Task: estimate the r²SCAN+rVV10 with HSE06 band edges result for Fm-3m SrF2(110) on Pca21 ZrO2(110).
Answer: VBO (SrF2 − ZrO2) -2.83 eV and CBO (SrF2 − ZrO2) 0.74 eV

Task: estimate the r²SCAN+rVV10 with HSE06 band edges result for P-3m1 MgCl2(0001) on P-4m2 Si3Ge(112) [diamond structure (110)].
Answer: VBO (MgCl2 − Si3Ge) -3.86 eV and CBO (MgCl2 − Si3Ge) 2.31 eV

Q: What does r²SCAN+rVV10 with HSE06 band edges give for MgH2(100) covered by Sr3V2O8(01-12)?
A: The VBO (Sr3V2O8 − MgH2) is -1.12 eV and the CBO (Sr3V2O8 − MgH2) is -0.765 eV.

Task: estimate the r²SCAN+rVV10 with HSE06 band edges result for AlInP2(112) [zincblende (110)] covered by InGaAs2(112) [zincblende (110)] (remark: not checked against measurements).
Answer: VBO (InGaAs2 − AlInP2) 0.81 eV and CBO (InGaAs2 − AlInP2) -0.82 eV

Task: estimate the r²SCAN+rVV10 with HSE06 band edges result for Bi2MoO6(110) covered by SiS2(010).
Answer: VBO (SiS2 − Bi2MoO6) 0.06 eV and CBO (SiS2 − Bi2MoO6) 0.89 eV

Task: estimate the r²SCAN+rVV10 with HSE06 band edges result for SiC(110) (F-43m) covered by tetragonal HfO2(100).
Answer: VBO (HfO2 − SiC) -3.21 eV and CBO (HfO2 − SiC) 0.873 eV
When the interface of HfO2 with SiC (4H) is measured, the conduction band offset is 1.1 eV (HfO2's edge is the higher). When the interface of SiC with HfO2 (amorphous) is measured, the valence band offset is 1.74 eV (in size, film, approximate).

Task: estimate the r²SCAN+rVV10 with HSE06 band edges result for InSe(0001) (P63/mmc) covered by BaSe3(101).
Answer: VBO (BaSe3 − InSe) 0.51 eV and CBO (BaSe3 − InSe) 1.24 eV

Q: What does r²SCAN+rVV10 with HSE06 band edges give for TmOI(001) covered by YCuS2(101) (remark: 4f levels left out)?
A: The VBO (YCuS2 − TmOI) is 0.76 eV and the CBO (YCuS2 − TmOI) is -0.61 eV.